DFT results

Nb2CoAl3 (space group P63/mmc); r2SCAN meta-GGA; unit cell volume 177.4 Å³; number of formula units Z 2; volume per atom 14.78 Å³
Cr$_{2}$YSi$_{2}$C (space group P4/mmm); r2SCAN meta-GGA; unit cell volume (6 atoms) 83.34 Å³; volume per atom 13.89 Å³
UNaO$_{4}$ (space group R$\bar{3}$m); MS-PBEl; unit cell volume (hexagonal axes, 18 atoms) 248.9 Å³; volume per atom 13.83 Å³
CuPO$_{2}$ (space group I$\bar{4}$2d); r2SCAN+D3(BJ)-ATM; unit cell volume (Z = 4) 182.5 Å³
NiPS (space group P2$_{1}$/c); DFT (PBEsol); unit cell volume 168.3 Å³; number of atoms in the cell 12
CuNb2Sb3 (space group P-4m2); DFT (PBEsol); unit cell volume (6 atoms) 115.9 Å³
AlRu$_{2}$Nb (space group Fm$\bar{3}$m); HSE06 hybrid DFT; unit cell volume (16 atoms) 229.8 Å³; volume per atom 14.36 Å³
SnTlNa$_{3}$Se$_{4}$ (space group P$\bar{4}$3m); r2SCAN meta-GGA; unit cell volume 320.7 Å³; number of formula units Z 1; volume per atom 35.63 Å³
SnZrPb$_{2}$O$_{6}$ (space group P4mm); DFT (PBE); unit cell volume (Z = 1) 148.1 Å³
Ge$_{3}$C$_{2}$ (space group Imm2); DFT-LDA; unit cell volume 270.5 Å³; number of atoms in the cell 20
BiCd2SbO6 (space group P21); r2SCAN meta-GGA; unit cell volume (20 atoms) 266.4 Å³
MgHg2Se2Te (space group Cmc21); DFT (PBEsol); unit cell volume 712.6 Å³; number of atoms in the cell 24; volume per atom 29.69 Å³
ordered GeS$_{0.125}$Se$_{0.375}$Te$_{0.5}$ (space group C2/m); PET-MAD-S 1.6 (machine-learned potential); unit cell volume (32 atoms) 774.9 Å³
Mn$_{3}$K$_{2}$RbF$_{9}$ (space group P6$_{3}$/mmc); PBE+U; unit cell volume 488.7 Å³; number of atoms in the cell 30
GaNa$_{2}$KH$_{6}$ (space group Fm$\bar{3}$m); HSE12s; unit cell volume (40 atoms) 577.4 Å³
GaAu$_{6}$Mg$_{5}$ (space group Immm); DFT (PBEsol); unit cell volume (Z = 2) 411.6 Å³; volume per atom 17.15 Å³
Ba$_{4}$PBr$_{5}$ (space group Immm); DFT (PBEsol); unit cell volume 770.8 Å³; number of formula units Z 2
Al$_{3}$Cu$_{2}$Ir (space group Fmm2); DFT (PBEsol); unit cell volume 327.5 Å³; number of formula units Z 4; volume per atom 13.65 Å³
In$_{3}$CdMgCu$_{3}$Si$_{4}$S$_{16}$ (space group P$\bar{4}$); r2SCAN meta-GGA; unit cell volume (Z = 1) 625.8 Å³
VCoO$_{3}$F (space group Pc); r2SCAN+U; unit cell volume (12 atoms) 127.9 Å³
Na3Cu3P2Se2S6 (space group P1); DFT (PBEsol); unit cell volume (16 atoms) 329.5 Å³
B$_{2}$NAs (space group R3m); AM05; unit cell volume (hexagonal axes) 116.0 Å³; number of atoms in the cell 12
ordered Cs$_{0.5}$Na$_{0.5}$InBr$_{2}$ (space group P2/m); HSE06 hybrid DFT; unit cell volume (8 atoms) 309.5 Å³
inverse spinel cobalt ferrite (space group Imma); PBE+U; unit cell volume 305.2 Å³; number of atoms in the cell 28
HfSnO4 (space group C2/m); MACE-MPA-0 (machine-learned potential); unit cell volume (Z = 4) 339.3 Å³
ScYLa$_{2}$O$_{6}$ (space group P$\bar{6}$m2); vdW-DF3-opt2; unit cell volume (Z = 1) 195.5 Å³
tantala (Ta$_{2}$O$_{5}$) (space group Cm); DFT (PBEsol); unit cell volume (Z = 6) 535.8 Å³
Sc$_{2}$LuTe$_{3}$ (space group P6$_{3}$/mmc); r2SCAN meta-GGA; unit cell volume 313.6 Å³; number of atoms in the cell 12
RhO2 (space group R-3m); vdW-DF2; unit cell volume (hexagonal axes) 114.5 Å³; number of atoms in the cell 9
wurtzite magnesium selenide (space group P6$_{3}$mc); DFT (PBEsol); unit cell volume 104.6 Å³; number of formula units Z 2
WNb$_{3}$C$_{4}$ (space group Pmmn); DFT (PBEsol); unit cell volume (16 atoms) 172.0 Å³
BiScKCsTe$_{4}$ (space group P2/m); DFT (PBEsol); unit cell volume (8 atoms) 284.6 Å³; volume per atom 35.58 Å³